Computed values

| Crystal | Space group | Case | Theory | Remark | Result |
|---|---|---|---|---|---|
| C<sub>3</sub>Sn<sub>3</sub>Ta<sub>4</sub>Zr<sub>2</sub> | C2/c, no. 15 | - | r2SCAN meta-GGA | - | mean net atomic charge of Zr from Bader analysis 1.60 e; mean net atomic charge of Ta from Bader analysis 1.33 e; mean net atomic charge of Sn from Bader analysis -0.78 e; mean net atomic charge of C from Bader analysis -2.06 e |
| C<sub>12</sub>Ho<sub>8</sub>Rh<sub>5</sub> | C2/m, no. 12 | - | r2SCAN meta-GGA | metallic, and in good metals electrons carry most of the heat | Pugh's ratio B/G 1.90; speed of sound (longitudinal) 4.79 km s⁻¹; speed of sound (transverse waves) 2.66 km s⁻¹; average sound velocity 2.97 km s⁻¹; T<sub>Debye</sub> 364 K; glass limit of κ<sub>lat</sub> 0.96 W m-1 K-1 |
| amorphous Si4O5N2 | - | interstitial N, mean over sites | HSE06 hybrid DFT | this method failed its lab check in oxides; a learned potential made the glass; HSE06 spreads holes too much in silica | (+/0) thermodynamic transition level above the valence band edge 1.27 eV; (+/0) thermodynamic transition level below the conduction band edge 4.18 eV; (0/-) thermodynamic transition level above the valence band edge 2.92 eV; (0/-) thermodynamic transition level below the conduction band edge 2.53 eV; (-/2-) thermodynamic transition level above the valence band edge 3.74 eV; (-/2-) thermodynamic transition level below the conduction band edge 1.71 eV |
| Li<sub>8</sub>O<sub>6</sub>Si(11-20) slab | P6<sub>3</sub>cm, no. 185 | O-terminated, with 3 Li (out of Li<sub>3</sub>O) and Li<sub>2</sub>O<sub>2</sub> beneath | r2SCAN meta-GGA | - | outward displacement of the outermost O atoms relative to the slab centre -0.01 Å |
| MnFe2Co2 | Fmm2 | - | SevenNet-0 (machine-learned potential) | doubtful: it relaxed to a cell whose proportions differ from the given one's by over 8% | cell volume per atom 11.0 Å3/atom |
| La<sub>4</sub>S<sub>4</sub>Te<sub>3</sub> | C2/m, no. 12 | electrons in the conduction band | r2SCAN with spin–orbit coupling | - | 900 K Seebeck coefficient when doped to 1e+18 carriers per cubic centimeter -720 uV/K; 900 K Seebeck coefficient when doped to 1e+19 carriers per cubic centimeter -521 uV/K; 900 K Seebeck coefficient when doped to 1e+20 carriers per cubic centimeter -322 uV/K; 900 K Seebeck coefficient when doped to 1e+21 carriers per cubic centimeter -116 uV/K |
| ZnAl2O4 spinel | Fd-3m | - | r2SCAN+rVV10 | - | theoretical widest gap in the density of states around E<sub>F</sub> 4.766 eV; theoretical energy separation between the highest filled and lowest empty states 4.766 eV |
| La<sub>2</sub>MnSe<sub>5</sub>Sn | Cmc2<sub>1</sub>, no. 36 | - | r2SCAN+rVV10 | - | Mn-site μ<sub>spin</sub> magnitude (incl. SOC) 4.09 μB |
| CuMg<sub>2</sub>Pt | Pmmm, no. 47 | - | r2SCAN meta-GGA | - | occupation n_5d per Pt atom 9.4; occupied Pt 5d band center relative to the Fermi level -3.41 eV; occupation n_3d per Cu atom 9.9; occupied Cu 3d band center relative to the Fermi level -3.09 eV |
| C<sub>2</sub>Ge<sub>3</sub>Si<sub>4</sub>Sn | Imm2, no. 44 | - | DFT-LDA | doubtful: it includes the strain energy of another functional's geometry | mixing enthalpy with respect to Imm2 SnSi<sub>4</sub>Ge<sub>5</sub> and Imm2 SnSi<sub>4</sub>C<sub>5</sub> 268.6 meV/atom |
| Fd-3m LuIr2(111) on C2/m TaAs2(10-1) | - | - | r2SCAN+rVV10 | - | separation work 2.82 J/m2; smallest cross-interface atomic separation 2.44 Å; CPD -1.18 eV |
| AlIn<sub>7</sub>Sb<sub>8</sub>(110) slab | F-43m, no. 216 | In<sub>4</sub>Sb<sub>4</sub>-terminated, with In<sub>3</sub>AlSb<sub>4</sub> beneath, from the bulk band edges | r2SCAN+rVV10 | - | surface IP 4.74 eV |
| C<sub>6</sub>H<sub>7</sub>BrO<sub>4</sub> | P-1, no. 2 | - | r2SCAN+rVV10 shifted to the HSE06 gap | - | direct absorption onset at α = 1 μm⁻¹ 5.84 eV; theoretical absorption onset relative to the band gap 0.15 eV; direct absorption onset at α = 10 μm⁻¹ 6.04 eV; α<sub>dir</sub>(589 nm) 0.00 per μm; ideal solar conversion efficiency of a 0.5 micron thick PV cell without phonon-assisted absorption 0.0 % |
| K<sub>3</sub>NdP<sub>2</sub>S<sub>8</sub> | P2<sub>1</sub>/c, no. 14 | - | r2SCAN+rVV10 | - | elastic stiffness constant C<sub>46</sub> 6.0 GPa |
| orthorhombic CMo<sub>2</sub> | - | - | r2SCAN meta-GGA | - | square root of the per-axis mean-square displacement (MSD) of Mo at 298 K 0.056 Å; square root of the per-axis mean-square displacement (MSD) of C at 298 K 0.062 Å |
| Ba<sub>3</sub>BiKO<sub>6</sub> | R-3c, no. 167 | - | HSE06 hybrid DFT | - | theoretical minimum direct band gap 3.36 eV; bandgap calculated with spin–orbit coupling (SOC) 3.29 eV; theoretical smallest direct gap including spin–orbit coupling (SOC) 3.38 eV |